CdO [Fm-3m], +2.4% uniaxial strain along [111]; PBEsol; theoretical band gap: 0.0 eV [lab value: unstrained CdO (rock-salt, Fm-3m): band gap = 0.8 eV (298 K, indirect)]